zinc-blende ZnS in #216, under biaxial strain of +3% in the (001) plane / Stillinger-Weber (force field) / energy relative to the unstrained cell: 9.207 meV/atom / mean in-plane stress, positive in tension: 2.623 GPa
rhombohedral CdInAlO4 in #160 / GGA-PBE / theoretical band gap: 0.93 eV
trigonal ordered Cd0.5Mg0.5S in #156 / PET-MAD-S 1.6 (machine-learned potential) / energy of formation: -1.25 eV per atom
ZnIn2S4 in P21/m / r2SCAN+rVV10 / density: 4.39 g/cm³ / energy above competing phases: 12 meV/atom / cohesive energy: 3.58 eV/atom [experimental value: ZnIn2S4 ((III)a layered polytype, R3m): density 4.38 g/cm³]
trigonal Li3MgTeBr3 in #156 / the learned potential PET-MAD, at its own relaxed structure and not DFT's / volume in a learned potential, at its own relaxed structure: 27.99 Å³ per atom / formation energy in a learned potential, at its own relaxed structures: -1.544 eV per atom / energy above rivals in a learned potential, at its own relaxed structures: 34 meV per atom
monoclinic Cu4TiO5 in #11 / the learned potential PET-MAD, at its own relaxed structure and not DFT's / volume, as a learned potential alone relaxes it: 13.34 Å³ per atom / formation energy, as a learned potential alone relaxes it: -1.328 eV per atom / energy above rivals, as a learned potential alone relaxes it: 110 meV per atom
monoclinic Sn3Ge5Se7Te in #6, +3.6% [100]/[010] shear strain / MS2 / theoretical smallest direct gap: 0.626 eV
monoclinic BaGeP2S6 in #7 / HSE / theoretical band gap: 3.51 eV
LiAlTe2 in I-42d / PET-OMAD-S (machine-learned potential) / elastic constant C44: 16.79 GPa / highest zone-centre vibration of the computed cell: 337.2 cm⁻¹ / Poisson's ratio (Hill average): 0.330 / longitudinal speed of sound in a polycrystal: 3.269 km/s / transverse speed of sound in a polycrystal: 1.646 km/s / elastic Debye temperature: 178.0 K
NbRuPtCu in P4mm / DFT-LDA / density of states within about 0.2 eV of the Fermi level: 0.341 states/eV per atom / mean Fermi velocity: 3.453 10⁵ m/s
monoclinic Er2Te4O11 in #15 / r²SCAN / energy of formation: -2.02 eV per atom
hexagonal Ta3VS6 in #182 / r2SCAN+rVV10 / spin polarisation of a current along its best direction: 0.0 % / largest altermagnetic splitting: 0.00 eV / mean altermagnetic splitting: 0.000 eV / lead of the best altermagnetic order over the best other: -1.7 meV per magnetic atom
tetragonal Na4InBr5 in #139 / r2SCAN+rVV10 / Fröhlich coupling α of the electrons: 2.61 / binding of the electrons' large polaron: 57.4 meV / binding of the holes' large polaron: 55.7 meV / mean energy of the longitudinal polar phonons: 21 meV / static permittivity behind the polarons: 9.9
rhombohedral HfSSe in #160, two-dimensional crystal, 4L / PBE+D3(BJ) / cleavage energy: 0.44 J/m²
orthorhombic Y5NiGaPb in #69 / r²SCAN / density: 6.20 g/cm³ / energy above competing phases: 21 meV/atom / cohesive energy: 4.40 eV/atom / states at Fermi level: 0.80 per eV per atom
orthorhombic Ca2Pb in #62 / r²SCAN / density: 4.88 g/cm³ / energy above competing phases: -88 meV/atom / cohesive energy: 3.05 eV/atom
hexagonal MoAl2 in #191 / r²SCAN / energy of formation: -0.18 eV per atom
cubic PtCu2 in #227 / PET-OMAD-S (machine-learned potential) / bulk modulus: 202 GPa
monoclinic ordered Cd0.5Zn0.5Cl2 in #12, two-dimensional crystal, 3L / PET-OMAD-S+D3(BJ) (machine-learned potential) / cleavage energy: 0.30 J/m²
orthorhombic CuMn2F6 in #36 / r2SCAN+U / density: 4.14 g/cm³
CsMgF3 in Pm-3m / HSE06, of the electrons alone, at long wavelengths / birefringence: 0.000 / refractive index: 1.520
hexagonal GeSb2Te4 / r2SCAN+D4 with independent particles and r2SCAN+D4's gap / electronic permittivity by independent particles: 39.86 / spread of the onset of absorption between polarisations: 0.02 eV
Cu2Zn10H in P-3m1 / GGA-PBEsol / net moment: 0.00 μB per atom
YBiBr6 in P312, temperature: 300, bands: hse06, carriers: holes, doping: 19 / strained cells' levels (r2SCAN, without spin-orbit coupling) / holes' deformation potential: 0.8 eV
tetragonal ZrNbSb in #139 / r²SCAN / volume: 21.2 Å³ per atom
GaSe, doped with 10^17 cm⁻³ Cd, grown at 600 °C with anion share 1 / VASP (PBEsol) / log10 of the holes per cm³: 16.95 / log10 of the compensating charge per cm³: 14.76 / log10 of the solubility per cm³: 17.32 / supersaturation: -0.0610 eV
Nb3Ru in Fm-3m / r²SCAN / theoretical band gap: 0.00 eV
Th4ReAu in I422 / r²SCAN / density: 13.48 g/cm³ / energy above competing phases: 84 meV/atom / cohesive energy: 5.97 eV/atom / states at Fermi level: 1.05 per eV per atom
hexagonal KHf3Bi5 in #191 / r2SCAN+rVV10 / density: 9.40 g/cm³ / cohesive energy: 4.02 eV/atom / states at Fermi level: 0.49 per eV per atom
Ra2AcTaO6 in C2/m / r²SCAN / energy of formation: -3.27 eV per atom
monoclinic PtIrSe4 in #10 / optB86b-vdW / net moment: 0.00 μB per atom
hexagonal Sc5FeSb3 in #193 / r²SCAN / volume: 21.2 Å³ per atom